Simulation summary

r2SCAN+rVV10 gives tetragonal Na5I4Br [No. 139] a mh* (ab plane) of 1.6 m0 and a mh* along c of 11 m0. r2SCAN+rVV10 gives tetragonal Rb2ZrI4Br2 [No. 139] a mh* (ab plane) of 0.62 m0 and a mh* along c of 23 m0. r2SCAN meta-GGA gives orthorhombic SrNb2O6 [No. 55] a mh* along c of 1.3 m0, a hole effective mass along the b axis of 3.4 m0 and a hole eff. mass (a direction) of 5.4 m0. r2SCAN+rVV10 predicts that orthorhombic AlSBr [No. 29] has a mh* along c of 2.7 m0, a hole effective mass along the b axis of 3.1 m0 and a hole eff. mass (a direction) of 3.4 m0. r2SCAN+rVV10 predicts that Rb2TaBr4Cl2 [C2/m] has a hole effective mass along the b axis of 7.6 m0 and a hole effective mass at 13° from the c axis of 25 m0. r2SCAN meta-GGA predicts that triclinic BaSrLaBiO6 [No. 2] has an effective mass of holes in a direction inclined at 4° to [1−10] of 2.9 m0, a hole effective mass at 5° from the c axis of 4.3 m0 and an effective mass of holes in a direction inclined at 7° to [110] of 10 m0. r2SCAN meta-GGA gives orthorhombic Ag2MgF4 [No. 65] a hole eff. mass (a direction) of 0.77 m0 and a mh* along c of 1.8 m0. r2SCAN meta-GGA gives orthorhombic YCuS2 [No. 62] a hole effective mass along the b axis of 0.88 m0, a mh* along c of 1.4 m0 and a hole eff. mass (a direction) of 2.7 m0. r2SCAN+U gives rhombohedral TiVF6 [No. 148] a mh* (ab plane) of 12 m0 and a mh* along c of 7.5 m0. r2SCAN meta-GGA gives monoclinic Sr6Mg7H26 [No. 12] a hole effective mass along the b axis of 0.99 m0, a hole effective mass mh* at 13° from [100] of 2.5 m0 and a hole effective mass at 13 degrees from the direction perpendicular to the ab plane of 6.7 m0. r2SCAN+U predicts that rhombohedral Y2NiTiO6 [No. 146] has a mh* (ab plane) of 8.1 m0 and a mh* along c of 7.4 m0. r2SCAN+rVV10 gives monoclinic SrCuInSe3 [No. 11] a hole effective mass along the b axis of 0.36 m0 and a hole effective mass mh* at 2° from [100] of 16 m0.